Simulation summary

Q: What does r²SCAN give for Ge1 Pd3 Si2 Ti3 in P-62m?
A: The EFG tensor eigenvalue V_zz for Ti is -0.20 ×10²¹ V/m², the EFG asymmetry parameter η at the Ti site is 0.82, the Ti NQCC (absolute value) is 1.19 MHz, the highest Ti NQR frequency is 0.236 MHz, the EFG tensor eigenvalue V_zz for Pd is -3.21 ×10²¹ V/m² and the EFG asymmetry parameter η at the Pd site is 0.60.

Q: What does r²SCAN give for silver tin arsenide (AgSn₅As₄) in I4/mmm?
A: The EFG tensor eigenvalue V_zz for Ag is 2.92 ×10²¹ V/m² and the EFG asymmetry parameter η at the Ag site is 0.00.

Q: What does r²SCAN give for intermetallic Hf₃TiPt₄ in Pm?
A: The EFG tensor eigenvalue V_zz for Ti is 2.81 ×10²¹ V/m², the EFG asymmetry parameter η at the Ti site is 0.88, the Ti NQCC (absolute value) is 16.8 MHz and the highest Ti NQR frequency is 3.30 MHz.

Q: What does r²SCAN give for Ce4 O4 Se4 Ti1 in C2/m?
A: The EFG tensor eigenvalue V_zz for Ti is -9.82 ×10²¹ V/m², the EFG asymmetry parameter η at the Ti site is 0.17, the Ti NQCC (absolute value) is 58.7 MHz and the highest Ti NQR frequency is 12.5 MHz.

Q: What does r2SCAN+rVV10 give for radium vanadium nitride (Ra₄VN₄) in P-1?
A: The EFG tensor eigenvalue V_zz for V is -1.52 ×10²¹ V/m², the EFG asymmetry parameter η at the V site is 0.38, the V NQCC (absolute value) is 1.91 MHz and the highest V NQR frequency is 0.404 MHz.

Q: What does r²SCAN give for C3 O1 Se3 Y8 in R-3m?
A: The EFG tensor eigenvalue V_zz for Se is -5.09 ×10²¹ V/m² and the EFG asymmetry parameter η at the Se site is 0.63.

Q: What does r²SCAN give for titanium tantalum carbide (Ti₅TaC₃) in C2/m?
A: The EFG tensor eigenvalue V_zz for Ta is 40.6 ×10²¹ V/m², the EFG asymmetry parameter η at the Ta site is 0.87, the Ta NQCC (absolute value) is 3111 MHz and the highest Ta NQR frequency is 613 MHz.

Q: What does r²SCAN give for intermetallic BaMgAu₄Zn₂ in R-3m?
A: The EFG tensor eigenvalue V_zz for Ba is -9.50 ×10²¹ V/m², the EFG asymmetry parameter η at the Ba site is 0.00, the Ba NQCC (absolute value) is 54.2 MHz, the highest Ba NQR frequency is 27.1 MHz, the EFG tensor eigenvalue V_zz for Mg is 0.03 ×10²¹ V/m² and the EFG tensor eigenvalue V_zz for Zn is 4.96 ×10²¹ V/m².

Q: What does r²SCAN give for Gd2 Ge1 O5 in C2/c?
A: The EFG tensor eigenvalue V_zz for Ge is 3.90 ×10²¹ V/m², the EFG asymmetry parameter η at the Ge site is 0.98, the Ge NQCC (absolute value) is 18.5 MHz and the highest Ge NQR frequency is 2.83 MHz.

Task: estimate the r2SCAN+rVV10 result for C₆H₄HgN₄S₂ in C2/c.
Answer: EFG tensor eigenvalue V_zz for S 19.8 ×10²¹ V/m², EFG asymmetry parameter η at the S site 0.70, S NQCC (absolute value) 33.3 MHz and highest S NQR frequency 17.9 MHz

Task: estimate the r²SCAN result for orthorhombic magnesium metasilicate perovskite.
Answer: EFG tensor eigenvalue V_zz for Mg -1.30 ×10²¹ V/m², EFG asymmetry parameter η at the Mg site 0.47, Mg NQCC (absolute value) 6.25 MHz, highest Mg NQR frequency 1.80 MHz, EFG tensor eigenvalue V_zz for Si -0.42 ×10²¹ V/m² and EFG asymmetry parameter η at the Si site 0.74

Task: estimate the r²SCAN result for lanthanum yttrium gallium oxide (La₂YGaO) in P4/mmm.
Answer: EFG tensor eigenvalue V_zz for Ga -2.79 ×10²¹ V/m², EFG asymmetry parameter η at the Ga site 0.00, Ga NQCC (absolute value) 11.6 MHz, highest Ga NQR frequency 5.78 MHz, EFG tensor eigenvalue V_zz for O 0.46 ×10²¹ V/m² and EFG asymmetry parameter η at the O site 0.00